Formula  Symmetry  Theory  Result
K2LaPaTe4  P2/m  r2SCAN+rVV10  shortest Pa–Te bond length 3.16 Å; shortest La–Te bond length 3.23 Å; shortest K–Te bond length 3.47 Å
C4H7N3O6  P2_1/c  r2SCAN+rVV10  shortest H–N bond length 1.01 Å; shortest C–H bond length 1.09 Å; shortest O–N bond length 1.21 Å; shortest C–O bond length 1.23 Å; NN C–C separation 1.50 Å
LiNd4Ge4  Pnma  DFT (r2SCAN)  NN Ge–Ge separation 2.53 Å; shortest Li–Ge bond length 2.79 Å; shortest Nd–Ge bond length 2.97 Å
CsCu3S2  P-3m1  r2SCAN+rVV10  shortest Cu–S bond length 2.16 Å; shortest Cs–S bond length 3.50 Å
Rb3Na2AgF9  C2/m  DFT (r2SCAN)  shortest Ag–F bond length 1.97 Å; shortest Na–F bond length 2.16 Å; shortest Rb–F bond length 2.82 Å
Cr2Mn4Ga3N3  C2/c  DFT (r2SCAN)  shortest Cr–N bond length 2.02 Å; shortest Mn–N bond length 2.05 Å; shortest Mn–Ga bond length 2.66 Å
MnTe  P21/m  r2SCAN+rVV10  shortest Mn–Te bond length 2.67 Å
Cs3Pu3SbS8  R-3m  r2SCAN+rVV10  shortest Pu–S bond length 2.76 Å; shortest Sb–S bond length 2.76 Å; shortest Cs–S bond length 3.48 Å
manganese(III) metaphosphate  P-1  r2SCAN+U  shortest P–O bond length 1.45 Å; shortest Mn–O bond length 1.87 Å
Rh3Ir  Cmmm  DFT (r2SCAN)  NN Ir–Ir separation 2.69 Å; NN Rh–Rh separation 2.69 Å
AgPdSe4  P2/m  DFT (r2SCAN)  NN Se–Se separation 2.37 Å; shortest Pd–Se bond length 2.51 Å; shortest Ag–Se bond length 2.57 Å
NiOTe  P4/nmm  DFT (r2SCAN)  shortest Ni–O bond length 2.02 Å; shortest Ni–Te bond length 2.60 Å
RhPt2Ag  P4/mmm  DFT (r2SCAN)  shortest Rh–Pt bond length 2.73 Å; NN Ag–Ag separation 2.77 Å
ZrCu2Zn3  P63/mmc  DFT (r2SCAN)  shortest Cu–Zn bond length 2.47 Å; NN Zn–Zn separation 2.63 Å; shortest Zr–Cu bond length 2.75 Å
Na2PdSiP2  Ibam  DFT (r2SCAN)  shortest Si–P bond length 2.31 Å; shortest Pd–P bond length 2.59 Å; shortest Na–P bond length 2.82 Å
Ni2Cu7  P-31m  DFT (r2SCAN)  NN Cu–Cu separation 2.50 Å; shortest Ni–Cu bond length 2.50 Å
Y2SnP  R-3m  r2SCAN+rVV10  shortest Y–P bond length 2.79 Å; shortest Y–Sn bond length 3.17 Å
Co3Pd4  C2/m  DFT (r2SCAN)  NN Co–Co separation 2.56 Å; shortest Co–Pd bond length 2.61 Å; NN Pd–Pd separation 2.61 Å
RbNa2Sn2Br7  Imm2  r2SCAN+rVV10  shortest Sn–Br bond length 2.80 Å; shortest Na–Br bond length 2.92 Å; shortest Rb–Br bond length 3.87 Å
Cs2TiSnO4  Pmmn  DFT (r2SCAN)  shortest Ti–O bond length 1.79 Å; shortest Sn–O bond length 2.04 Å; shortest Cs–O bond length 3.11 Å
Ni4Rh4Zn  I4/mmm  DFT (r2SCAN)  NN Ni–Ni separation 2.50 Å; NN Rh–Rh separation 2.56 Å; shortest Rh–Zn bond length 2.62 Å
Y5RuIr2  Pbam  DFT (r2SCAN)  shortest Y–Ru bond length 2.71 Å; shortest Y–Ir bond length 2.88 Å
C15H16N4O4  C222_1  r2SCAN+rVV10  shortest H–O bond length 0.98 Å; shortest H–N bond length 1.03 Å; shortest C–H bond length 1.08 Å; shortest C–O bond length 1.24 Å; shortest C–N bond length 1.29 Å; NN C–C separation 1.38 Å
Ti5VN6  C2/m  DFT (r2SCAN)  shortest Ti–N bond length 2.09 Å; shortest V–N bond length 2.11 Å
Na3ErTm2S6  C2/m  DFT (r2SCAN)  shortest Tm–S bond length 2.71 Å; shortest Er–S bond length 2.72 Å; shortest Na–S bond length 2.89 Å
Rb6CaTe4  P63mc  r2SCAN+rVV10  shortest Ca–Te bond length 3.03 Å; shortest Rb–Te bond length 3.56 Å
Li4AlTcO6  C2  DFT (r2SCAN)  shortest Al–O bond length 1.90 Å; shortest Tc–O bond length 1.91 Å; shortest Li–O bond length 2.03 Å
Hf3Mn2Au  P4/mmm  DFT (r2SCAN)  shortest Hf–Mn bond length 2.83 Å; shortest Hf–Au bond length 2.95 Å
SrNiC2  Amm2  DFT (r2SCAN)  NN C–C separation 1.33 Å; shortest Ni–C bond length 1.99 Å; shortest Sr–C bond length 2.82 Å
Cs2MgCdP2  P-4m2  r2SCAN+rVV10  shortest Cd–P bond length 2.68 Å; shortest Mg–P bond length 2.68 Å; shortest Cs–P bond length 3.55 Å
Tl2SnIBrCl2  I4mm  r2SCAN+rVV10  shortest Sn–Cl bond length 2.71 Å; shortest Sn–Br bond length 2.88 Å; shortest Tl–Br bond length 3.11 Å; shortest Sn–I bond length 3.17 Å; shortest Tl–I bond length 3.31 Å
cerium(III) oxide  P-3m1  r2SCAN+U  shortest Ce–O bond length 2.33 Å